First-principles data

With r²SCAN, we obtain for arsenopyrite (FeAsS) (temp. 300 K) a wavenumber below which modes carry 50% of the heat in a polycrystal with 100 nm grains of 132 cm-1 and a wavenumber below which modes carry 90% of the heat in a polycrystal with 100 nm grains of 250 cm-1. Calculations on CuAmBr6 [C2/m] with r²SCAN+U+rVV10 yield a Cu-3d N(E_F) per eV per Cu atom of 0.009, an Am-6d N(E_F) per eV per Am atom of 0.004, an Am-5f N(E_F) per eV per Am atom of 0.70 and a Br-4p N(E_F) per eV per Br atom of 0.12. With HSE06+SOC, we obtain for holes in Au2TeS [Cm] a peak thermoelectric power factor per relaxation time at 600 K for a thermopower magnitude of 100 μV/K or more of 26 ×10¹⁰ W/(m K² s). With r²SCAN+U, we obtain for NaFeF3 [Cmcm] an average spin moment m_s per Fe site including the moments it induces of 4 Bohr magnetons. With HSE06, we obtain for Cs3MnCl5 [I4/mcm] a calculated lowest direct bandgap of 5.80 eV. Calculations on a cubic SiC2N4(111)/cubic SnTe(111) junction with r²SCAN+rVV10 yield a shortest distance across the interface of 2.31 Å. With PBEsol+DMFT, we obtain for V2MoO6 [P-31m] (+2.4% biaxial strain in the (0001) plane) a largest long-lived d-shell local moment in the paramagnetic state of 1.732 Bohr magnetons and a largest equal-time local magnetic moment of any d shell of 2.097 Bohr magnetons. With r²SCAN, we obtain for TiSn9O20 [C2/m] a Frohlich constant for electrons of 1.18, an e⁻ polaron binding energy of 87 meV, an electron polaron mass of 0.33 m_0, a Frohlich coupling strength for holes of 2.84, a polaron binding energy for holes of 215 meV and a polaron-renormalized hole effective mass of 2.8 m_0.